Ba2SmCu3O6 (P4/mmm) / DFT (r2SCAN) / hydrostatic bulk modulus 95.9 GPa
Ba3Lu2O5Se (P4/mmm) / DFT (r2SCAN) / hydrostatic bulk modulus 73.9 GPa
CdGa4Sb4S (R3m) / r²SCAN+rVV10 / hydrostatic bulk modulus 56.5 GPa
Sr5As2OSe (Cmc2_1) / r²SCAN+rVV10 / hydrostatic bulk modulus 38.7 GPa
Ca2AuSi (R3m) / r²SCAN+rVV10 / hydrostatic bulk modulus 27.1 GPa
Nb9O21(PO4) (C2) / DFT (r2SCAN) / hydrostatic bulk modulus 168 GPa
Ti2FeRh5B2 (P4/mbm) / DFT (r2SCAN) / hydrostatic bulk modulus 234 GPa
RhPt2 (P-3m1) / DFT (r2SCAN) / hydrostatic bulk modulus 237 GPa
NbVCr (Imma) / DFT (r2SCAN) / hydrostatic bulk modulus 196 GPa
TaSeS (R3m) / r²SCAN+rVV10 / hydrostatic bulk modulus 36.6 GPa
La4AgTe2Se (P2/m) / r²SCAN+rVV10 / hydrostatic bulk modulus 59.5 GPa
Rb2ReH9 (P-62m) / DFT (r2SCAN) / hydrostatic bulk modulus 17.4 GPa
Sr3BiAs (Pmmn) / r²SCAN+rVV10 / hydrostatic bulk modulus 34.3 GPa
Y2GaTe (Cmcm) / r²SCAN+rVV10 / hydrostatic bulk modulus 68.8 GPa
Ca2GeSe4 (Pnma) / r²SCAN+rVV10 / hydrostatic bulk modulus 37.8 GPa
AgHgPO4 (Fdd2) / DFT (r2SCAN) / hydrostatic bulk modulus 43.3 GPa
Y3RhO (Cmcm) / DFT (r2SCAN) / hydrostatic bulk modulus 95.8 GPa
ZnAl2SeS3 (P1) / DFT (r2SCAN) / hydrostatic bulk modulus 49.8 GPa
Mg2Ge2As3P (C2) / DFT (r2SCAN) / hydrostatic bulk modulus 62.1 GPa
BiTi2TaO8 (C2/m) / DFT (r2SCAN) / hydrostatic bulk modulus 74.2 GPa
AgBi(SO4)2 (R-3) / DFT (r2SCAN) / hydrostatic bulk modulus 42.7 GPa